Simulation summary

DFT-r2SCAN predicts that Ni13Pd2 intermetallic [P-1] has a unit cell volume of 170.2 Å³, a number of formula units Z of 1 and a volume per atom of 11.35 Å³. DFT-PBEsol gives the tin cadmium zinc selenide SnCdZn6Se8 [P-42m] a volume of the unit cell of 395.0 Å³ and a number of formula units Z of 1.